r²SCAN predicts that ThOF2 (space group P63/mmc) has a density of 9.13 g/cm^3, an E_hull (compound itself excluded from the hull) of -2 meV per atom and an energy of cohesion of 6.96 eV atom⁻¹. When ThOF2 (phase not stated) is measured, the density is 9.1 g/cm³.
r²SCAN gives ordered SrCd₀.₅Zn₁.₅P₂ (space group Pm) a density of 4.71 g/cm^3, an E_hull (compound itself excluded from the hull) of 20 meV per atom and an energy of cohesion of 3.06 eV atom⁻¹.
r2SCAN+rVV10 predicts that VPO₄ (space group Pmn2₁) has a density of 3.95 g/cm^3, an E_hull (compound itself excluded from the hull) of 60 meV per atom and an energy of cohesion of 5.85 eV atom⁻¹.
r2SCAN+rVV10 gives BaSi₂O₅ (space group P3̄) a density of 4.10 g/cm^3, an E_hull (compound itself excluded from the hull) of 166 meV per atom and an energy of cohesion of 6.31 eV atom⁻¹. Measurements on BaSi2O5 (phase not stated) find a density of 3.7 g/cm³ (orthorhombic).
r²SCAN gives YCo2NiZn2 (space group P6/mmm) a density of 7.42 g/cm^3, an E_hull (compound itself excluded from the hull) of 90 meV per atom, an energy of cohesion of 3.73 eV atom⁻¹ and an electronic DOS g(EF) of 0.55 per eV per atom.
r2SCAN+rVV10 gives MoO3·H2O (space group P21) a density of 3.86 g/cm^3, an E_hull (compound itself excluded from the hull) of -5 meV per atom and an energy of cohesion of 4.81 eV atom⁻¹. In the lab, H2MoO4 (phase not stated) shows a density of 3.11 g/cm³.
r2SCAN+rVV10 predicts that La2O2Te (space group P-3m1) has a density of 6.49 g/cm^3 and an energy of cohesion of 6.56 eV atom⁻¹.
GGA-PBE predicts that Tm2PdPt5B2 (space group P4mm) has a density of 15.17 g/cm^3, an E_hull (compound itself excluded from the hull) of 18 meV per atom and an electronic DOS g(EF) of 0.19 per eV per atom.
r2SCAN+rVV10 predicts that SrEu(CO₃)₂ (space group R3̄) has a density of 4.23 g/cm^3, an E_hull (compound itself excluded from the hull) of 68 meV per atom and an energy of cohesion of 6.09 eV atom⁻¹.
r2SCAN+rVV10 gives TlAgCd₂S₄ (space group Pc) a density of 5.49 g/cm^3, an E_hull (compound itself excluded from the hull) of 19 meV per atom and an energy of cohesion of 3.05 eV atom⁻¹.
r2SCAN+rVV10 predicts that AuSbTe (space group C2/c) has a density of 9.09 g/cm^3, an E_hull (compound itself excluded from the hull) of -38 meV per atom and an energy of cohesion of 3.16 eV atom⁻¹.
r²SCAN predicts that Cs₂PbAuF₆ (space group Fm3̄m) has a density of 6.49 g/cm^3, an E_hull (compound itself excluded from the hull) of 157 meV per atom, an energy of cohesion of 3.52 eV atom⁻¹ and an electronic DOS g(EF) of 0.16 per eV per atom.
r²SCAN predicts that Na₂Ba₂(CO₃)₃ (space group Amm2) has a density of 3.39 g/cm^3, an E_hull (compound itself excluded from the hull) of 31 meV per atom and an energy of cohesion of 5.62 eV atom⁻¹.
GGA-PBEsol gives L10 CoPt (space group P4/mmm) a density of 16.29 g/cm^3 and an electronic DOS g(EF) of 1.01 per eV per atom. As measured, CoPt (phase not stated) has a density of 15.7 g/cm³ (X-ray density).
r2SCAN+D4 gives (PCl3)(P4O9) (space group R3m) a density of 2.11 g/cm^3 and an E_hull (compound itself excluded from the hull) of 56 meV per atom.
r²SCAN gives Sc2NiB2 (space group Immm) a density of 4.64 g/cm^3, an E_hull (compound itself excluded from the hull) of 238 meV per atom, an energy of cohesion of 5.51 eV atom⁻¹ and an electronic DOS g(EF) of 0.43 per eV per atom.